DFT results

formula	symmetry	system	functional	result	observed
MgS	R3m	-	DFT (r2SCAN)	lowest q = 0 optical phonon frequency ν_opt (minus sign if imaginary) 79.41 cm-1; relative permittivity εr (electronic contribution, averaged over directions) 3.759; polarization-averaged long-wavelength refractive index 1.939; ne − no 0.014	MgS (B1, Fm-3m): refractive index = 2.271 (at 589 nm); MgS (rock-salt, Fm-3m): electronic permittivity = 5.11
ordered Mg0.75Hg0.25S0.5Se0.5	R3m	on the lattice of Cd3HgS2Se2	DFT (r2SCAN)	lowest q = 0 optical phonon frequency ν_opt (minus sign if imaginary) 29.92 cm-1	-
Sc2SbSe	P4/mmm	-	DFT (LDA)	lowest q = 0 optical phonon frequency ν_opt (minus sign if imaginary) 70.61 cm-1	-
InGa2SbAs4	Pmm2	-	MACE-MPA-0 (machine-learned potential)	lowest q = 0 optical phonon frequency ν_opt (minus sign if imaginary) 23.40 cm-1	-